Simulation summary

| crystal | symmetry | theory | result |
|---|---|---|---|
| LaPtGe3 | P2/m | r²SCAN | E above hull 54 meV/atom; atomisation energy per atom 5.00 eV/atom; density of states at the Fermi level 0.29 per eV per atom; bare linear specific-heat coefficient γ_b 3.45 mJ/(mol K²); density ρ 8.72 g/cm^3; spin-orbit-corrected formation energy per atom -0.747 eV/atom |
| VNi3Pt4 | I4/mmm | r²SCAN | E above hull 20 meV/atom; atomisation energy per atom 5.47 eV/atom; density of states at the Fermi level 1.18 per eV per atom; bare linear specific-heat coefficient γ_b 22.16 mJ/(mol K²); density ρ 15.72 g/cm^3; spin-orbit-corrected formation energy per atom -0.295 eV/atom |
| Zr₂PdGa₃ | No. 194 | r²SCAN | E above hull 35 meV/atom; atomisation energy per atom 4.69 eV/atom; density of states at the Fermi level 0.42 per eV per atom; bare linear specific-heat coefficient γ_b 5.94 mJ/(mol K²); density ρ 8.12 g/cm^3 |
| TiNiAu2 | Pmmn | r²SCAN | E above hull 72 meV/atom; atomisation energy per atom 4.38 eV/atom; density of states at the Fermi level 0.48 per eV per atom; bare linear specific-heat coefficient γ_b 4.52 mJ/(mol K²); density ρ 13.79 g/cm^3; spin-orbit-corrected formation energy per atom -0.369 eV/atom |